DFT results

## YCuPb in P63mc
HSE06 + spin-orbit coupling results
intrinsic S at 300 K: -15 μV/K
intrinsic S at 600 K: -27 μV/K
intrinsic S at 900 K: -34 μV/K

## Ti2VSi2 in P4/mbm, (100) surface, 9.6 Å film
PBEsol+DMFT results
maximum PM-phase persistent d-shell moment: 1.198 μ_B
maximum equal-time d-shell moment: 2.264 μ_B
mass enhancement m*/m: 1.586